Simulation summary

According to r²SCAN, MgZn11Zr [C2/m] has an elastic constant (C11) of 131 GPa, an elastic constant (C12) of 65.7 GPa, an elastic constant (C13) of 61.7 GPa, an elastic constant (C22) of 175 GPa, an elastic constant (C23) of 72.5 GPa and an elastic constant (C33) of 162 GPa. At the r²SCAN level, Sr2ZnAl [Amm2] shows an elastic constant (C44) of 18.3 GPa, an elastic constant (C55) of 10.0 GPa and an elastic constant (C66) of 17.8 GPa. According to r²SCAN, InNi5Y12 [Immm] has an elastic constant (C11) of 97.5 GPa, an elastic constant (C12) of 32.9 GPa, an elastic constant (C13) of 42.7 GPa, an elastic constant (C22) of 96.0 GPa, an elastic constant (C23) of 36.6 GPa and an elastic constant (C33) of 107 GPa. At the r²SCAN+rVV10 and r²SCAN level, BaS3Te [Pna2_1] shows an elastic constant (C44) of 14.2 GPa, an elastic constant (C55) of 16.5 GPa and an elastic constant (C66) of 20.4 GPa. At the r²SCAN+rVV10 level, C8H10CdK2N2 [C2/c] shows an elastic constant (C44) of 4.8 GPa, an elastic constant (C55) of 8.7 GPa, an elastic constant (C66) of 5.3 GPa, an elastic constant (C15) of 1.8 GPa, an elastic constant (C25) of 1.8 GPa and an elastic constant (C35) of 0.1 GPa. At the r²SCAN level, CdN3O6Tl [R3] shows an elastic constant (C15) of 0.2 GPa. At the r²SCAN level, CrIr4V3 [Cmmm] shows an elastic constant (C11) of 375 GPa, an elastic constant (C12) of 193 GPa, an elastic constant (C13) of 234 GPa, an elastic constant (C22) of 378 GPa, an elastic constant (C23) of 192 GPa and an elastic constant (C33) of 356 GPa. At the r²SCAN+rVV10 level, C8H14N2O9Sr [C2/c] shows an elastic constant (C46) of -1.3 GPa. At the r²SCAN level, perovskite CaS3Zr [Pnma] shows an elastic constant (C11) of 159 GPa, an elastic constant (C12) of 40.0 GPa, an elastic constant (C13) of 58.9 GPa, an elastic constant (C22) of 147 GPa, an elastic constant (C23) of 36.9 GPa and an elastic constant (C33) of 106 GPa. According to r²SCAN, K2O7S2 [C2/c] has an elastic constant (C11) of 51.5 GPa, an elastic constant (C12) of 15.3 GPa, an elastic constant (C13) of 13.0 GPa, an elastic constant (C22) of 55.6 GPa, an elastic constant (C23) of 16.0 GPa and an elastic constant (C33) of 57.5 GPa. At the r²SCAN+rVV10 level, RbKS [Pnma] shows an elastic constant (C11) of 27.9 GPa, an elastic constant (C12) of 14.9 GPa, an elastic constant (C13) of 13.6 GPa, an elastic constant (C22) of 36.6 GPa, an elastic constant (C23) of 20.1 GPa and an elastic constant (C33) of 36.1 GPa. At the r²SCAN level, Nb5Pd2Ta4 [P-1] shows an elastic constant (C24) of -3.3 GPa, an elastic constant (C25) of -2.2 GPa, an elastic constant (C26) of -1.9 GPa, an elastic constant (C34) of 2.2 GPa, an elastic constant (C35) of 6.2 GPa and an elastic constant (C36) of 2.1 GPa. At the r²SCAN level, RhSm3 [Pnma] shows an elastic constant (C11) of 90.4 GPa, an elastic constant (C12) of 36.3 GPa, an elastic constant (C13) of 39.9 GPa, an elastic constant (C22) of 68.6 GPa, an elastic constant (C23) of 36.1 GPa and an elastic constant (C33) of 71.4 GPa. At the r²SCAN level, Be2K2O11Si3Zn2 [Imma] shows an elastic constant (C44) of 53.9 GPa, an elastic constant (C55) of 59.2 GPa and an elastic constant (C66) of 42.1 GPa. At the r²SCAN level, ZrCuSi2 [P4/nmm] shows an elastic constant (C11) of 244 GPa, an elastic constant (C12) of 94.7 GPa, an elastic constant (C13) of 92.9 GPa, an elastic constant (C33) of 193 GPa, an elastic constant (C44) of 117 GPa and an elastic constant (C66) of 114 GPa. At the r²SCAN level, Cl8LiNb3 [Cmce] shows an elastic constant (C44) of 15.8 GPa, an elastic constant (C55) of 12.3 GPa and an elastic constant (C66) of 10.8 GPa. At the r²SCAN level, Fe2Ni3Pt2 [C2/m] shows an elastic constant (C44) of 122 GPa, an elastic constant (C55) of 71.2 GPa, an elastic constant (C66) of 89.6 GPa, an elastic constant (C15) of -17.2 GPa, an elastic constant (C25) of -11.7 GPa and an elastic constant (C35) of 19.0 GPa. At the r²SCAN level, BaO4W [I4_1/amd] shows an elastic constant (C11) of 103 GPa, an elastic constant (C12) of 19.9 GPa, an elastic constant (C13) of 35.5 GPa, an elastic constant (C33) of 137 GPa, an elastic constant (C44) of 15.0 GPa and an elastic constant (C66) of 1.0 GPa. At the r²SCAN level, Ca2Cu(PO4)2 [C2/m] shows an elastic constant (C46) of 5.0 GPa. According to r²SCAN+rVV10, Br4CaTl2 [Pbam] has an elastic constant (C11) of 32.7 GPa, an elastic constant (C12) of 18.1 GPa, an elastic constant (C13) of 16.7 GPa, an elastic constant (C22) of 25.9 GPa, an elastic constant (C23) of 14.6 GPa and an elastic constant (C33) of 28.0 GPa. At the r²SCAN level, LaPtAlGe [Cmcm] shows an elastic constant (C44) of 39.3 GPa, an elastic constant (C55) of 30.4 GPa and an elastic constant (C66) of 47.7 GPa. At the r²SCAN level, Cu3FeHf4 [Pmmm] shows an elastic constant (C44) of 30.5 GPa, an elastic constant (C55) of 55.7 GPa and an elastic constant (C66) of 52.1 GPa. According to r²SCAN, C2Hf4MgSn [P-6m2] has an elastic constant (C11) of 264 GPa, an elastic constant (C12) of 70.7 GPa, an elastic constant (C13) of 53.5 GPa, an elastic constant (C33) of 226 GPa and an elastic constant (C44) of 56.3 GPa. According to r²SCAN+rVV10, PdRb2Te2 [Immm] has an elastic constant (C44) of 14.0 GPa, an elastic constant (C55) of 0.5 GPa and an elastic constant (C66) of 20.3 GPa. At the r²SCAN level, Ba4PtAg3 [Pmm2] shows an elastic constant (C44) of 15.6 GPa, an elastic constant (C55) of 12.5 GPa and an elastic constant (C66) of 15.3 GPa. According to r²SCAN, Mo12Ge3Si [Pmmm] has an elastic constant (C11) of 472 GPa, an elastic constant (C12) of 149 GPa, an elastic constant (C13) of 149 GPa, an elastic constant (C22) of 470 GPa, an elastic constant (C23) of 149 GPa and an elastic constant (C33) of 471 GPa. According to r²SCAN, B2F9O6Tm5 [C2/c] has an elastic constant (C46) of -14.4 GPa. According to r²SCAN, GePtTm [Pnma] has an elastic constant (C11) of 204 GPa, an elastic constant (C12) of 71.2 GPa, an elastic constant (C13) of 82.3 GPa, an elastic constant (C22) of 243 GPa, an elastic constant (C23) of 146 GPa and an elastic constant (C33) of 233 GPa. At the r²SCAN+rVV10 level, BaSn3S4 [Pm] shows an elastic constant (C46) of -0.6 GPa. At the r²SCAN+rVV10 level, SSb2Se2 [R-3m] shows an elastic constant (C11) of 97.9 GPa, an elastic constant (C12) of 26.0 GPa, an elastic constant (C13) of 19.2 GPa, an elastic constant (C33) of 38.0 GPa, an elastic constant (C44) of 17.7 GPa and an elastic constant (C14) of -8.9 GPa. At the r²SCAN+rVV10 level, As3Ge2Hg2P [C2] shows an elastic constant (C11) of 108 GPa, an elastic constant (C12) of 51.6 GPa, an elastic constant (C13) of 37.2 GPa, an elastic constant (C22) of 98.1 GPa, an elastic constant (C23) of 52.8 GPa and an elastic constant (C33) of 112 GPa. At the r²SCAN level, Rh6TaZn5 [Cmmm] shows an elastic constant (C11) of 333 GPa, an elastic constant (C12) of 122 GPa, an elastic constant (C13) of 166 GPa, an elastic constant (C22) of 331 GPa, an elastic constant (C23) of 166 GPa and an elastic constant (C33) of 285 GPa.